## YVO₄ (yttrium vanadium oxide) (I4₁/amd), point defect Se_V, substituted fraction x = 1/6
DFT (r2SCAN) results
energy of substitution: 8.44 eV

## Mg-La-Y compound Mg₅La₂Y (C2/m), point defect Zr_Y, substituted fraction x = 1/4
WC results
remark: doubtful: it includes the strain energy of another functional's geometry
energy of substitution: 0.67 eV

## PuRu₂Si₂ (plutonium ruthenium silicide) (I4/mmm), point defect In_Si, substituted fraction x = 1/10
hybrid DFT (HSE06) results
remark: doubtful: it includes the strain energy of another functional's geometry
energy of substitution: 2.76 eV

## Th3P4-type La₃Te₄, point defect Se_Te, substituted fraction x = 1/16
optPBE-vdW results
remark: doubtful: it includes the strain energy of another functional's geometry
energy of substitution: -0.59 eV

## MgCdSe₂ (magnesium cadmium selenide) (P-4m2), point defect P_Se, substituted fraction x = 1/16
rMS-RPBEl results
remark: doubtful: it includes the strain energy of another functional's geometry
energy of substitution: 2.61 eV

## Rb₂CrH₅ (rubidium chromium hydride) (P4/mmm), point defect Cd_Cr, substituted fraction x = 1/4
MACE-MPA-0 (machine-learned potential) results
remark: not the ground state
energy of substitution: 0.81 eV

## Mo₄W₂C₅Si (P3m1), point defect Sb_Si, substituted fraction x = 1/4
hybrid DFT (HSE06) results
energy of substitution: 2.59 eV

## Mg-Rh-Ag compound Mg₃RhAg₂ (P4/mmm), point defect Au_Mg (13-fold site), substituted fraction x = 1/12
DFT (LDA) results
remark: doubtful: it includes the strain energy of another functional's geometry
energy of substitution: 0.73 eV

## SrCa₂WN₄ (strontium calcium tungsten nitride) (Pmn2₁), point defect Ba_Sr, substituted fraction x = 1/4
hybrid DFT (HSE06) results
remark: doubtful: it includes the strain energy of another functional's geometry
energy of substitution: 0.24 eV

## Hf2Ru6B (Fm-3m), C substituting for B, 1 in 4
DFT (r2SCAN) results
energy of substitution: 0.29 eV

## TiAg3Zn12 (P4/mmm), Au substituting for Ag (site 1 of 2), 1 in 6
vdW-DF2 results
remark: doubtful: it includes the strain energy of another functional's geometry
energy of substitution: -0.31 eV

## Hf₂Zr₂NbS₁₀ (hafnium zirconium niobium sulfide) (P3m1), point defect Se_S (site 4 of 10), substituted fraction x = 1/30
PET-OMat-S (machine-learned potential) results
remark: doubtful: it includes the strain energy of another functional's geometry
energy of substitution: 0.36 eV